Q: What does r2SCAN give for CaSrSi$_3$ (space group Cmcm, no. 63)?
A: The permittivity at 633 nm (ε1) is -0.42 and the permittivity at 633 nm (ε2) is 4.9.

Q: What does r2SCAN with HSE06 band edges give for a sodium self-interstitial ($\mathrm{Na_{i}}$) in Ta$_4$Na$_2$O$_{11}$ (space group R$\bar{3}$c, no. 167) (in the growth that favours it most) (remark: further charges may be stable)?
A: The formation energy with Fermi level at valence band top (charge +1) is -2.15 eV.

Q: What does r2SCAN+D3(BJ) give for Pt5SSe4Te5 (space group P3m1) (-0.5% biaxial strain in the (0001) plane)?
A: The volume is 22.1 Å³ per atom.

Q: What does r2SCAN give for AgIr$_3$Ba$_4$ (space group Pm, no. 6)?
A: The field gradient Vzz (Ag) is 10.7 ×10²¹ V/m² and the field gradient's asymmetry (Ag) is 0.80.

Q: What does r2SCAN+rVV10 give for TlCuSbSe3 (space group P21/m)?
A: The field gradient Vzz (Sb) is 0.76 ×10²¹ V/m², the field gradient's asymmetry (Sb) is 0.53, the quadrupole coupling size (Sb) is 9.98 MHz and the highest NQR line (Sb) is 2.85 MHz.

Task: estimate the r2SCAN result for ZnMg$_2$BN$_3$ (space group P6$_3$/mmc, no. 194) (at 600 K).
Answer: lattice thermal conductivity (a) 17 W/(m K), lattice thermal conductivity (b) 17 W/(m K) and lattice thermal conductivity (c) 7.2 W/(m K)

Q: What does r2SCAN give for Rh$_6$Cr$_5$As (space group Immm, no. 71)?
A: The volume is 13.7 Å³ per atom.

Task: estimate the r2SCAN result for triclinic ZnKB3O6 (space group No. 2).
Answer: mean on site force constant (K) 44 N/m, mean on site force constant (Zn) 195 N/m, mean on site force constant (B) 620 N/m and mean on site force constant (O) 406 N/m

Task: estimate the r2SCAN result for Ni$_4$S (space group P$\bar{4}$2$_1$c, no. 114).
Answer: absorption of a small sphere in water (400 to 700 nm) 14 μm²/μm³ and absorption of a small sphere in water (700 to 1350 nm) 6.4 μm²/μm³

Q: What does HSE12s give for TaPtNi2 (space group P4/mmm)?
A: The computed band gap is 0.00 eV.

Task: estimate the r2SCAN+U result for Cu3SiO4 (space group I-42m).
Answer: largest atomic moment 0.55 μB, magnetisation 0.00 T and lead of parallel spins over the best other order -4 meV per magnetic atom

Task: estimate the HSE06 result for the (110) surface plane of Sn$_3$ZnMg$_4$ (space group P4/mmm, no. 123) (9.1 Å film) (remark: doubtful: it includes the strain energy of another functional's geometry).
Answer: surface energy 0.55 J/m²

Q: What does r2SCAN+rVV10 give for Ba(110) bonded to CaF$_2$(110) (remark: this method failed a lab check: a work of adhesion's change between two substrates)?
A: The work of separation is 0.45 J/m², the work of adhesion (at most twice the metal's surface energy) is 0.45 J/m² and the contact angle is 82 degrees.

Task: estimate the r2SCAN result for BaPdAg2In4 (space group R-3m).
Answer: wavelength (dip in reflectance) 720 nm and reflectance (dip in reflectance) 58 %

Task: estimate the HSE06 result for 21R-SiC.
Answer: computed least direct gap 3.95 eV
When SiC (cubic, F-43m) is measured, the smallest direct gap is 6.0 eV (300 K).

Task: estimate the MACE-MPA-0 (machine-learned potential) result for TaLaSr$_2$O$_6$ (space group C2/m, no. 12).
Answer: shear modulus (Hill average) 45.73 GPa, Young's modulus (Hill average) 121.9 GPa, Poisson's ratio (Hill average) 0.333, longitudinal speed of sound in a polycrystal 5.376 km/s, transverse speed of sound in a polycrystal 2.693 km/s and elastic Debye temperature 360.2 K

Task: estimate the HSE06 result for Ga$_6$Sr$_4$O$_{12}$Te (space group I$\bar{4}$3m, no. 217).
Answer: computed band gap 3.15 eV

Task: estimate the r2SCAN+rVV10 result for SrKPS$_4$ (space group Pnma, no. 62).
Answer: net magnetic moment 0.00 μB per atom

Q: What does LDA give for RhCaRbF$_6$ (space group F$\bar{4}$3m, no. 216)?
A: The lowest optical phonon at the zone centre (negative if imaginary) is -161.2 cm⁻¹.

Task: estimate the r2SCAN result for CuCoLu$_2$O$_6$ (space group R$\bar{3}$, no. 148) (on the lattice of La2CoCuO6).
Answer: mean distance to the nearest neighbour 2.010 Å and mean distance from the Lu site to its 9 nearest neighbours 2.560 Å

Q: What does r2SCAN+rVV10 shifted to the HSE06 gap give for Pb$_2$O$_2$HI (space group C2/m, no. 12)?
A: The onset of direct absorption at 1 per μm is 3.18 eV, the computed onset above band gap is 0.31 eV, the onset of direct absorption at 10 per μm is 3.65 eV, the direct absorption at 589 nm is 0.00 per μm and the efficiency of an ideal solar cell 0.5 μm thick by direct absorption is 2.9 %.

Task: estimate the r2SCAN+rVV10 result for non-crystalline Al$_{0.77}$La$_{0.23}$O$_{1.5}$ (remark: a learned potential made the glass).
Answer: harmonic heat capacity (100 K) 0.200 J/(g K), harmonic heat capacity (150 K) 0.318 J/(g K), harmonic heat capacity (200 K) 0.417 J/(g K), harmonic heat capacity (250 K) 0.496 J/(g K), harmonic heat capacity (300 K) 0.559 J/(g K) and harmonic heat capacity (400 K) 0.643 J/(g K)

Task: estimate the BLYP result for Sr$_2$Pb$_2$Mg$_2$P$_2$BiSb (space group Cm, no. 8) (remark: doubtful).
Answer: mean electron effective mass 0.41 electron masses

Task: estimate the r2SCAN result for Rh$_6$WNb (space group P$\bar{6}$m2, no. 187) (remark: metallic, and in good metals electrons carry most of the heat).
Answer: bulk over shear modulus 2.01, longitudinal sound speed 6.12 km/s, transverse sound speed 3.35 km/s, mean sound speed 3.73 km/s, Debye temperature 459 K and minimum lattice thermal conductivity 1.2 W/(m K)

Q: What does MACE-MPA-0 (machine-learned potential) give for Ga$_3$Al$_3$Ag$_2$Fe (space group P$\bar{6}$2m, no. 189)?
A: The shear modulus (Hill average) is 21.05 GPa, the Young's modulus (Hill average) is 58.07 GPa, the elastic constant C11 is 120.6 GPa, the elastic constant C12 is 80.82 GPa, the elastic constant C13 is 57.62 GPa and the elastic constant C33 is 100.0 GPa.

Q: What does r2SCAN+rVV10 give for monoclinic BiZnSr2Sb (space group No. 11)?
A: The colour CIELAB (L*) is 71, the colour CIELAB (a*) is -4, the colour CIELAB (b*) is -2 and the colour CIELAB (C*) is 4.

Task: estimate the r2SCAN result for LiRh4In3 (space group I4/mmm).
Answer: colour CIELAB (L*) 79, colour CIELAB (a*) -2, colour CIELAB (b*) 2 and colour CIELAB (C*) 3

Task: estimate the r2SCAN+rVV10 with HSE06 band edges result for P$\bar{4}$m2 InGaAs$_2$(100) [zincblende (110)] on P$\bar{4}$m2 AlInAs$_2$(100) [zincblende (110)].
Answer: valence offset (film less substrate) 0.305 eV and conduction offset (film less substrate) -0.534 eV

Task: estimate the r2SCAN result for the (10$\bar{1}$1) surface plane of Al$_3$NiY$_{10}$ (space group P6$_3$/mmc, no. 194) (outermost layer Y, subsurface 2 Al).
Answer: work function 3.16 eV

Task: estimate the r2SCAN+rVV10 result for Zr2WO7 (space group P21).
Answer: computed band gap 1.86 eV

Task: estimate the r2SCAN+U+rVV10 result for CrTl$_3$Li$_3$Br$_8$ (space group C2/m, no. 12).
Answer: sizes of spin moments (with spin-orbit coupling, Cr) 3.60 μB and net spin moment (with spin-orbit coupling) 4.00 μB per formula unit

Q: What does HSE06 give for RhNiSr$_2$O$_6$ (space group P2$_1$/c, no. 14)?
A: The computed band gap is 1.28 eV.